First-principles data

monoclinic Al2STeSe [Cc] by PBEsol => K_0 28 GPa
Ti4GaN2 [Cmcm] by r2SCAN => main component V_zz of the EFG tensor at Ga 4.68 ×10²¹ V/m², Ga quadrupolar asymmetry parameter η_Q 0.02, magnitude of C_Q(Ga) 19.4 MHz, highest ν_NQR(Ga) 9.69 MHz, main component V_zz of the EFG tensor at N -0.84 ×10²¹ V/m², N quadrupolar asymmetry parameter η_Q 0.56
orthorhombic BaCaTi2O6 [Amm2] by HSE06 => atomic volume 12.2 Å^3/atom
NbWRhIr [I-4m2] by r2SCAN => Drude plasma energy ħΩ_p 7.41 eV, Fermi-surface rms average of v_F 6.86 ×10⁵ m/s, ρλ 6.68 ×10⁻¹⁶ Ω m², minimum unscreened plasma frequency 6.69 eV, maximum plasma frequency 7.75 eV, ρ_0λ along the best axis 5.91 ×10⁻¹⁶ Ω m²
monoclinic La2Pd2Al3 [C2/m] by r2SCAN => single-crystal elastic constant C46 -1.8 GPa
trigonal VMo2S5Se [P3m1], constrained to the WMo2S5Se lattice by HSE06+D3(BJ) => magnetic moment per atom 0.11 μB/atom
triclinic ordered GeSe0.75S0.25 [P-1], Hf at the Ge position (Hf_{Ge}), 2i position, fractional coordinates 0.24, 0.62, 0.62 by DD-RSH-CAM (remark: further charges may be stable) => (2+/+) thermodynamic transition level above the valence band edge 0.78 eV, (2+/+) thermodynamic transition level below the conduction band edge 0.67 eV
cubic ordered InSb0.25As0.75 [P-43m] by r²SCAN+rVV10 => pressure derivative of the highest mode frequency 6.2 cm-1/GPa, mode Grüneisen parameter γ of the highest optical phonon 1.66, lowest mode gamma of vibrations at 50 cm-1 or higher 0.97, K 56 GPa
4H-zinc monosulfide, antisite S on the Zn sublattice (S_{Zn}), 2b site (1/3, 2/3, 0.25) by HSE06 => zero-phonon line for hole capture in charge state -1 2.02 eV, Franck–Condon shift for hole capture at charge -1 1.05 eV, ⟨ħω⟩ (h⁺ capture, initial q = -1) 22 meV, lower-bound Huang-Rhys factor for capture of a hole by the defect with charge -1 47.9, ΔE_b (classical, nonradiative hole capture, q = -1) 0.23 eV, emission peak energy for radiative hole capture in charge state -1 0.98 eV
CsCl-type ScPd by r2SCAN => C_abs/V of a small sphere in water (400–700 nm) 32 μm²/μm³, C_abs/V of a small sphere in water (700–1350 nm) 6.2 μm²/μm³
monoclinic SnP7 [P2_1/c] by r2SCAN => 5s orbital population per Sn atom (occupied states) 1.8, occupied Sn 5s band center relative to the valence band maximum -6.12 eV, 5p orbital population per Sn atom (occupied states) 1.9, occupied Sn 5p band center relative to the valence band maximum -3.40 eV, 3p orbital population per P atom (occupied states) 3.3, occupied P 3p band center relative to the valence band maximum -4.59 eV
orthorhombic KPbPS4 [Pnma] by r²SCAN+rVV10 => mean K Bader volume 22.1 Å3, mean Pb Bader volume 23.4 Å3, mean P Bader volume 9.8 Å3, mean S Bader volume 30.6 Å3
Hf2NbSi2 [P4/mbm], (111) surface by r2SCAN => work function 4.21 eV
orthorhombic RbCeAuS3 [Cmcm] by r²SCAN+rVV10 => hole mass along the a-axis 0.68 m_e, c-axis hole mass m_h,c 2.6 m_e, hole effective mass along the b axis 41 m_e
Heusler Ru2TiGa by r2SCAN => ε′(633 nm) 21, ε″(633 nm) 21
rhombohedral Mg3Cu2Al7 [R-3m] by r2SCAN => worst-axis resistivity scaling figure of merit ρ_0 × λ 26.9 ×10⁻¹⁶ Ω m²
Ca2OSe [P4/nmm] by r2SCAN => minimum calcium–oxygen bond distance d_min 2.22 Å, minimum calcium–selenium bond distance d_min 2.99 Å
cubic La12Ni6Bi [Im-3] by r2SCAN => magnitude of C_Q(Ni) 28.0 MHz, highest ν_NQR(Ni) 14.6 MHz, main component V_zz of the EFG tensor at Bi 0.00 ×10²¹ V/m²
hexagonal ordered VTe0.5Se1.5 [P-6m2] by HSE06 => calculated band gap 0.00 eV
rhombohedral Zr8C5N3 [R-3m], neutral N vacancy (V_{N}), μ_N at the N-rich limit by r2SCAN => unrelaxed E_form 3.98 eV, variation of the total magnetic moment 0.0 μ_B
(101) tetragonal Ba5AgZn4 surface [P4/mmm], 11.8-Å-thick slab by HSE06 (remark: doubtful: it includes the strain energy of another functional's geometry) => surface energy γ 0.54 J/m^2
monoclinic TiNbCu [P2_1/m] by r2SCAN => atomic volume 15.5 Å^3/atom
hexagonal MnHfN2 [P6_3mc] by r2SCAN => formation energy from the elements -1.33 eV per atom
trigonal NaTlWF6 [P-31c] by r²SCAN+U shifted to the HSE06 gap => ordinary-ray index of refraction at a wavelength of 589 nm 1.60, n_c(589 nm) 1.61
rhombohedral lanthanum aluminium oxide, F at the O position (F_{O}) by r²SCAN with HSE06 band edges (remark: further charges may be stable) => no. of unpaired e⁻ (charge +1) 0.00, no. of unpaired e⁻ (charge 0) 1
hexagonal NdAuIn [P-62m] by r2SCAN (remark: metallic, and in good metals electrons carry most of the heat) => electronic thermal conductivity LσT at room temperature (Wiedemann–Franz) 16 W/m-K, K/G 2.92, v_l 3.47 km s⁻¹, S-wave velocity V_S 1.68 km s⁻¹, Debye velocity 1.89 km s⁻¹, characteristic Debye temperature Θ 194 K, glass limit of κ_lat 0.45 W/m-K
(10-11) hexagonal La2NiGa3 surface [P6/mmm], ISPIN = 1 by r2SCAN (remark: perhaps lowered by a distortion) => surface energy γ 1.10 J/m^2
hexagonal Ca2CrAl3 [P6_3/mmc] by r2SCAN => magnetic moment per atom 0.00 μB/atom
trigonal K3Ca2HgF9 [P-3m1] by r2SCAN => energy offset between the first and second valence bands 0.00 eV
hexagonal YIr3Cu2 [P6/mmm] by r2SCAN => 4d orbital population per Y atom (occupied states) 2.0, DOS-weighted average of E − E_F over occupied Y 4d states -3.06 eV, 5d orbital population per Ir atom (occupied states) 8.1, DOS-weighted average of E − E_F over occupied Ir 5d states -3.11 eV, 3d orbital population per Cu atom (occupied states) 9.6, DOS-weighted average of E − E_F over occupied Cu 3d states -3.47 eV
monoclinic GaP2O6F [C2/c] by r2SCAN => 4s orbital population per Ga atom (occupied states) 0.5, occupied Ga 4s band center relative to the valence band maximum -7.20 eV, 4p orbital population per Ga atom (occupied states) 0.7, occupied Ga 4p band center relative to the valence band maximum -4.73 eV, 3p orbital population per P atom (occupied states) 1.1, occupied P 3p band center relative to the valence band maximum -5.78 eV
tetragonal Y4ScIr5 [P4/mmm] by r2SCAN => spectral width of the hyperbolic regime 0.00 eV, average interband ε₂ between 800 and 2500 nm 47